{"formula": "IrSbS3", "sg": "Pnma", "xc": "HSE06+D3", "volume of the conventional unit cell [Å³]": 371.0, "number of formula units Z": 4}
{"formula": "Hf2SnGeO8", "sg": "I-4m2", "xc": "DFT-r2SCAN", "volume of the conventional unit cell [Å³]": 295.6, "number of formula units Z": 2}
{"formula": "Pd3AuSn6", "sg": "R-3m", "xc": "DFT-HSE06", "volume of the conventional unit cell (hexagonal axes, 30 atoms) [Å³]": 663.7}
{"formula": "tungsten carbide (WC)", "sg": "P4/nmm, #129", "xc": "BEEF-vdW", "volume of the conventional unit cell (Z = 2) [Å³]": 42.23}
{"formula": "lanthanum nickel antimonide (La4NiSb5)", "sg": "P4mm, #99", "xc": "r²SCAN+rVV10", "volume of the conventional unit cell [Å³]": 606.6, "number of atoms in the cell": 20}
{"formula": "lithium bismuth selenide (LiBiSe2)", "sg": "R-3m, #166", "xc": "r²SCAN+rVV10", "volume of the conventional unit cell (hexagonal axes) [Å³]": 286.2, "number of formula units Z": 3}
{"formula": "Tl2HfCl2Br4", "sg": "C2/m, #12", "xc": "rev-vdW-DF2", "volume of the conventional unit cell [Å³]": 548.5, "number of formula units Z": 2}
{"formula": "Ti3Al", "sg": "P63/mmc", "xc": "DFT (LDA)", "volume of the conventional unit cell [Å³]": 124.6, "number of atoms in the cell": 8}
{"formula": "titanium aluminum tin carbide (Ti4AlSnC2)", "sg": "P-6m2, #187", "xc": "rVV10", "volume of the conventional unit cell [Å³]": 117.5, "number of atoms in the cell": 8}
{"formula": "rock-salt LaAs", "sg": "Fm-3m", "xc": "r²SCAN+rVV10", "volume of the conventional unit cell (8 atoms) [Å³]": 235.6}
{"formula": "β-pyrochlore CsW2O6", "xc": "PET-MAD-S 1.6 (machine-learned potential)", "volume of the conventional unit cell [Å³]": 1099, "number of atoms in the cell": 72}
{"formula": "InGeSn4Te6", "sg": "C2/m", "xc": "DFT-r2SCAN", "volume of the conventional unit cell (Z = 2) [Å³]": 742.8}
{"formula": "barium strontium lead sulfide (Ba2SrPbS4)", "sg": "P2/m, #10", "xc": "DFT-r2SCAN", "volume of the conventional unit cell [Å³]": 240.4, "number of atoms in the cell": 8}
{"formula": "sodium indium aluminum selenide (Na2InAlSe4)", "sg": "I-4, #82", "xc": "PET-OMAD-S+D3(BJ) (machine-learned potential)", "remark": "doubtful: it relaxed to a cell whose proportions differ from the given one's by over 8%", "volume of the conventional unit cell [Å³]": 411.1, "number of formula units Z": 2, "volume per atom [Å³]": 25.69}
{"formula": "hafnium titanium silicide (HfTiSi2)", "sg": "P21/m, #11", "xc": "DFT-PBE", "volume of the conventional unit cell (8 atoms) [Å³]": 129.4, "volume per atom [Å³]": 16.18}
{"formula": "sodium silver bromide (NaAgBr2)", "sg": "R-3m, #166", "xc": "r²SCAN+rVV10", "volume of the conventional unit cell (hexagonal axes) [Å³]": 295.3, "number of atoms in the cell": 12}
{"formula": "InGa4P2As3", "sg": "Imm2, #44", "xc": "DFT-PBEsol", "volume of the conventional unit cell (20 atoms) [Å³]": 452.7}
{"formula": "LiVSi2O6", "sg": "C2/c", "xc": "r²SCAN+U+rVV10", "volume of the conventional unit cell (40 atoms) [Å³]": 411.6}
{"formula": "Sr2WTiO6", "sg": "C2/m", "xc": "r²SCAN+rVV10", "volume of the conventional unit cell (20 atoms) [Å³]": 243.9}
{"formula": "uranium osmium carbide (U2OsC2)", "sg": "I4/mmm, #139", "xc": "DFT-r2SCAN", "remark": "doubtful", "volume of the conventional unit cell [Å³]": 150.0, "number of atoms in the cell": 10}
{"formula": "TiPtNi2", "sg": "P4/mmm", "xc": "DFT-HSE06", "volume of the conventional unit cell [Å³]": 50.40, "number of formula units Z": 1}
{"formula": "Mg2SSe", "sg": "P-4m2, #115", "xc": "RPBE", "volume of the conventional unit cell [Å³]": 208.9, "number of atoms in the cell": 8}
{"formula": "Rb3Cl2Br", "sg": "P-3m1, #164", "xc": "SevenNet-0+D3(BJ) (machine-learned potential)", "volume of the conventional unit cell (6 atoms) [Å³]": 225.6, "volume per atom [Å³]": 37.60}
{"formula": "Rb2CuInBr6", "sg": "I4/m", "xc": "HSEsol", "volume of the conventional unit cell (Z = 2) [Å³]": 590.8}
{"formula": "TiAuCuZn intermetallic", "sg": "F-43m, #216", "xc": "WC", "volume of the conventional unit cell (16 atoms) [Å³]": 233.7}
{"formula": "Ca8MgZn2 intermetallic", "sg": "C2/m, #12", "xc": "DFT-r2SCAN", "volume of the conventional unit cell (22 atoms) [Å³]": 763.8}
{"formula": "PNbO4", "sg": "Cmcm", "xc": "DFT-r2SCAN", "volume of the conventional unit cell (24 atoms) [Å³]": 391.9, "volume per atom [Å³]": 16.33}
{"formula": "calcium nickel aluminum arsenide (CaNi2AlAs)", "sg": "I-4m2, #119", "xc": "DFT-PBEsol", "volume of the conventional unit cell (Z = 2) [Å³]": 160.7}
{"formula": "PdAg2Sn4 intermetallic", "sg": "R-3m, #166", "xc": "DFT (LDA)", "volume of the conventional unit cell (hexagonal axes, Z = 3) [Å³]": 467.0, "volume per atom [Å³]": 22.24}
{"formula": "Sr16V12O39", "sg": "P-1", "xc": "r²SCAN+U", "volume of the conventional unit cell [Å³]": 837.5, "number of atoms in the cell": 67, "volume per atom [Å³]": 12.50}
{"formula": "nickel palladium silicide (NiPdSi2)", "sg": "P21, #4", "xc": "DFT-PBEsol", "volume of the conventional unit cell [Å³]": 100.9, "number of formula units Z": 2, "volume per atom [Å³]": 12.62}
{"formula": "scandium magnesium antimonide (ScMgSb)", "sg": "P4/nmm, #129", "xc": "DFT-r2SCAN", "volume of the conventional unit cell [Å³]": 138.9, "number of formula units Z": 2}